Simulation summary

orthorhombic YPd2 (Cmcm); r2SCAN; energy above hull: 68 meV/atom; cohesive energy: 4.95 eV/atom; states at Fermi level: 0.37 per eV per atom; unenhanced Sommerfeld coefficient: 2.64 mJ/(mol K²); density: 8.90 g/cm³
cubic CrMn (Pm-3m); r2SCAN; energy above hull: 23 meV/atom; cohesive energy: 3.34 eV/atom; states at Fermi level: 0.66 per eV per atom; unenhanced Sommerfeld coefficient: 3.14 mJ/(mol K²); density: 6.30 g/cm³